Calculated properties

Calculations on Cs2NaVSe4 [P2_1/m, monoclinic] with r²SCAN+rVV10 yield an electron effective mass mn* (density of states) of 6.1 m_e, a conduction band effective density of states Nc at 300 K of 3.7e+20 cm^-3, an energy separation between the two lowest conduction bands of 0.00 eV, a mh* of 1.2 m_e, a mh* (DOS) of 2.6 m_e and a 300 K effective density of valence-band states NV of 1e+20 cm^-3. With r²SCAN+U, we obtain for Li3MnV(PO4)2F2 [P-1] an electron effective mass mn* (density of states) of 9.0 m_e, a conduction band effective density of states Nc at 300 K of 6.7e+20 cm^-3, a ΔE to next CB (same spin) of 1.29 eV, a mh* of 19 m_e, a mh* (DOS) of 17 m_e and a 300 K effective density of valence-band states NV of 1.8e+21 cm^-3. With r²SCAN+rVV10, we obtain for C9H4Cl3IO [P-1] an electron effective mass mn* (density of states) of 3.6 m_e, a conduction band effective density of states Nc at 300 K of 1.7e+20 cm^-3, an energy separation between the two lowest conduction bands of 0.05 eV, a mh* of 3.5 m_e, a mh* (DOS) of 3.3 m_e and a 300 K effective density of valence-band states NV of 1.5e+20 cm^-3. With r²SCAN+rVV10, we obtain for CuH10C10P2O2I [C2] an electron effective mass mn* (density of states) of 5.3 m_e, a conduction band effective density of states Nc at 300 K of 3e+20 cm^-3, an energy separation between the two lowest conduction bands of 0.18 eV, a mh* of 1.6 m_e, a mh* (DOS) of 3.9 m_e and a 300 K effective density of valence-band states NV of 1.9e+20 cm^-3.